Computed values

Crystal; Symmetry; Theory; Result; expt.
Ba2FeNi2N2; Cmce; r²SCAN; "formation energy relative to the convex hull 64 meV/atom; E_coh 4.42 eV atom⁻¹; density of states at the Fermi energy 0.34 per eV per atom; Sommerfeld constant without mass enhancement 5.60 mJ/(mol K²); density 5.67 g/cc"; -
Ta2NbIr; Ama2; r²SCAN; "formation energy relative to the convex hull 0.0 meV/atom; E_coh 7.89 eV atom⁻¹; density of states at the Fermi energy 0.37 per eV per atom; Sommerfeld constant without mass enhancement 3.44 mJ/(mol K²); density 15.79 g/cc; formation energy with SOC -0.547 eV atom⁻¹"; -
Ba3Au2Zn; Pnma; r²SCAN; "formation energy relative to the convex hull 16 meV/atom; E_coh 2.98 eV atom⁻¹; density of states at the Fermi energy 0.67 per eV per atom; Sommerfeld constant without mass enhancement 9.48 mJ/(mol K²); density 6.95 g/cc; formation energy with SOC -0.582 eV atom⁻¹"; -
RuSrBa₂O₆; #87; r²SCAN; "formation energy relative to the convex hull 2 meV/atom; E_coh 5.27 eV atom⁻¹; density of states at the Fermi energy 0.53 per eV per atom; Sommerfeld constant without mass enhancement 12.4 mJ/(mol K²); density 5.99 g/cc"; -
AlRu₄Hf₂Sc; #166; r²SCAN; "formation energy relative to the convex hull 18 meV/atom; E_coh 6.46 eV atom⁻¹; density of states at the Fermi energy 0.47 per eV per atom; Sommerfeld constant without mass enhancement 8.80 mJ/(mol K²); density 10.95 g/cc; formation energy with SOC -0.776 eV atom⁻¹"; -
La2SbS; R-3m; r2SCAN+rVV10; "formation energy relative to the convex hull 39 meV/atom; E_coh 5.54 eV atom⁻¹; density of states at the Fermi energy 0.45 per eV per atom; Sommerfeld constant without mass enhancement 4.24 mJ/(mol K²); density 6.00 g/cc; formation energy with SOC -1.956 eV atom⁻¹"; -
Ni₆CoTa₂; #12; r²SCAN; "formation energy relative to the convex hull 132 meV/atom; E_coh 5.57 eV atom⁻¹; density of states at the Fermi energy 0.72 per eV per atom; Sommerfeld constant without mass enhancement 15.21 mJ/(mol K²); density 11.97 g/cc; formation energy with SOC -0.176 eV atom⁻¹"; -
Pt₄YB; #191; r²SCAN; "formation energy relative to the convex hull 59 meV/atom; E_coh 6.35 eV atom⁻¹; density of states at the Fermi energy 0.31 per eV per atom; Sommerfeld constant without mass enhancement 4.32 mJ/(mol K²); density 15.12 g/cc; formation energy with SOC -0.812 eV atom⁻¹"; -
Rh₅CoV₂; #55; r²SCAN; "formation energy relative to the convex hull 23 meV/atom; E_coh 5.51 eV atom⁻¹; density of states at the Fermi energy 0.54 per eV per atom; Sommerfeld constant without mass enhancement 10.16 mJ/(mol K²); density 10.7 g/cc"; -
HfGdN₂; #166; r²SCAN; "formation energy relative to the convex hull 0.0 meV/atom; E_coh 6.89 eV atom⁻¹; density of states at the Fermi energy 0.24 per eV per atom; Sommerfeld constant without mass enhancement 2.24 mJ/(mol K²); density 11.47 g/cc; formation energy with SOC -1.901 eV atom⁻¹"; -
Zn₃NiHf₄; #123; r²SCAN; "formation energy relative to the convex hull 55 meV/atom; E_coh 4.57 eV atom⁻¹; density of states at the Fermi energy 0.50 per eV per atom; Sommerfeld constant without mass enhancement 9.36 mJ/(mol K²); density 11.68 g/cc; formation energy with SOC -0.258 eV atom⁻¹"; -
Rh₄NiSr₂As₃; #115; r²SCAN; "formation energy relative to the convex hull 41 meV/atom; E_coh 4.59 eV atom⁻¹; density of states at the Fermi energy 0.55 per eV per atom; Sommerfeld constant without mass enhancement 12.9 mJ/(mol K²); density 7.97 g/cc"; -
K3ThPa2O9; P-3m1; r²SCAN; "formation energy relative to the convex hull 86 meV/atom; E_coh 6.29 eV atom⁻¹; density of states at the Fermi energy 0.47 per eV per atom; Sommerfeld constant without mass enhancement 16.7 mJ/(mol K²); density 6.20 g/cc; formation energy with SOC -3.207 eV atom⁻¹"; -
Cu₅Si (pentacopper silicide); #189; r²SCAN; "formation energy relative to the convex hull 15 meV/atom; E_coh 4.08 eV atom⁻¹; density of states at the Fermi energy 0.31 per eV per atom; Sommerfeld constant without mass enhancement 4.44 mJ/(mol K²); density 8.31 g/cc"; Cu5Si (cubic, P4332): density = 7.9 g/cm³
BiNi₉Mn₂; #123; r²SCAN; "formation energy relative to the convex hull 87 meV/atom; E_coh 4.27 eV atom⁻¹; density of states at the Fermi energy 0.54 per eV per atom; Sommerfeld constant without mass enhancement 15.2 mJ/(mol K²); density 9.75 g/cc; formation energy with SOC -0.033 eV atom⁻¹"; -
TaAuS₂; #187; r²SCAN; "formation energy relative to the convex hull 2 meV/atom; E_coh 5.22 eV atom⁻¹; density of states at the Fermi energy 0.09 per eV per atom; Sommerfeld constant without mass enhancement 0.88 mJ/(mol K²); density 9.88 g/cc; formation energy with SOC -0.884 eV atom⁻¹"; -
YLaCa; #129; r²SCAN; "formation energy relative to the convex hull 35 meV/atom; E_coh 3.34 eV atom⁻¹; density of states at the Fermi energy 0.58 per eV per atom; Sommerfeld constant without mass enhancement 4.08 mJ/(mol K²); density 3.87 g/cc"; -
Ga₃RuSc₃Si₂; #189; r²SCAN; "formation energy relative to the convex hull 36 meV/atom; E_coh 4.76 eV atom⁻¹; density of states at the Fermi energy 0.23 per eV per atom; Sommerfeld constant without mass enhancement 4.95 mJ/(mol K²); density 5.48 g/cc"; -
Ni₂Y₆Ge; #71; r²SCAN; "formation energy relative to the convex hull 65 meV/atom; E_coh 4.60 eV atom⁻¹; density of states at the Fermi energy 0.92 per eV per atom; Sommerfeld constant without mass enhancement 19.62 mJ/(mol K²); density 5.39 g/cc"; -
Cs3Ag2AcF9; P-3m1; r²SCAN; "formation energy relative to the convex hull 72 meV/atom; E_coh 4.06 eV atom⁻¹; density of states at the Fermi energy 0.22 per eV per atom; Sommerfeld constant without mass enhancement 7.8 mJ/(mol K²); density 5.49 g/cc; formation energy with SOC -2.781 eV atom⁻¹"; -
Rb2BaBi2O7; I4/mmm; r²SCAN; "formation energy relative to the convex hull 1 meV/atom; E_coh 3.92 eV atom⁻¹; density of states at the Fermi energy 0.19 per eV per atom; Sommerfeld constant without mass enhancement 5.4 mJ/(mol K²); density 6.81 g/cc; formation energy with SOC -1.508 eV atom⁻¹"; -
Pt₂Rh₄Mg₂B; #139; r²SCAN; "formation energy relative to the convex hull 8 meV/atom; E_coh 5.25 eV atom⁻¹; density of states at the Fermi energy 0.72 per eV per atom; Sommerfeld constant without mass enhancement 15.30 mJ/(mol K²); density 11.37 g/cc; formation energy with SOC -0.494 eV atom⁻¹"; -
Ga₁₂FeU₄; #229; r²SCAN; "formation energy relative to the convex hull 0.0 meV/atom; E_coh 3.95 eV atom⁻¹; density of states at the Fermi energy 0.41 per eV per atom; Sommerfeld constant without mass enhancement 16.7 mJ/(mol K²); density 9.71 g/cc; formation energy with SOC -0.389 eV atom⁻¹"; -
YCu2Sb2O4Se2; I4/mmm; r2SCAN+rVV10; "formation energy relative to the convex hull 10 meV/atom; E_coh 4.75 eV atom⁻¹; density of states at the Fermi energy 0.18 per eV per atom; Sommerfeld constant without mass enhancement 4.7 mJ/(mol K²); density 6.54 g/cc; formation energy with SOC -1.558 eV atom⁻¹"; -
Zn₂AgZr; #63; r²SCAN; "formation energy relative to the convex hull 113 meV/atom; E_coh 3.04 eV atom⁻¹; density of states at the Fermi energy 0.61 per eV per atom; Sommerfeld constant without mass enhancement 5.72 mJ/(mol K²); density 8.05 g/cc"; -
Pd₅Sr; #191; r²SCAN; "formation energy relative to the convex hull 0.0 meV/atom; E_coh 4.10 eV atom⁻¹; density of states at the Fermi energy 0.87 per eV per atom; Sommerfeld constant without mass enhancement 12.24 mJ/(mol K²); density 9.24 g/cc"; density = 9.266 g/cm³ (Cu5Ca type)
Sn₃ZnNi₁₂; #123; r²SCAN; "formation energy relative to the convex hull 16 meV/atom; E_coh 4.31 eV atom⁻¹; density of states at the Fermi energy 0.64 per eV per atom; Sommerfeld constant without mass enhancement 24.2 mJ/(mol K²); density 9.60 g/cc; formation energy with SOC -0.117 eV atom⁻¹"; -
Al₄Pt₂NiLa; #166; r²SCAN; "formation energy relative to the convex hull 107 meV/atom; E_coh 5.20 eV atom⁻¹; density of states at the Fermi energy 0.56 per eV per atom; Sommerfeld constant without mass enhancement 10.56 mJ/(mol K²); density 8.25 g/cc; formation energy with SOC -0.897 eV atom⁻¹"; -
LiGe; #88; r²SCAN; "formation energy relative to the convex hull 0.0 meV/atom; E_coh 3.03 eV atom⁻¹; density of states at the Fermi energy 0.06 per eV per atom; Sommerfeld constant without mass enhancement 0.26 mJ/(mol K²); density 3.87 g/cc"; density = 3.75 g/cm³
CaMg2Au6; Immm; r²SCAN; "formation energy relative to the convex hull 93 meV/atom; E_coh 3.38 eV atom⁻¹; density of states at the Fermi energy 0.33 per eV per atom; Sommerfeld constant without mass enhancement 7.02 mJ/(mol K²); density 11.71 g/cc; formation energy with SOC -0.489 eV atom⁻¹"; -
TaNbFe4; F-43m; r²SCAN; "formation energy relative to the convex hull 6 meV/atom; E_coh 5.56 eV atom⁻¹; density of states at the Fermi energy 1.04 per eV per atom; Sommerfeld constant without mass enhancement 14.76 mJ/(mol K²); density 10.17 g/cc; formation energy with SOC -0.053 eV atom⁻¹"; -
Zn₈AuAg₄; #25; r²SCAN; "formation energy relative to the convex hull 63 meV/atom; E_coh 2.08 eV atom⁻¹; density of states at the Fermi energy 0.21 per eV per atom; Sommerfeld constant without mass enhancement 6.5 mJ/(mol K²); density 9.45 g/cc; formation energy with SOC -0.030 eV atom⁻¹"; -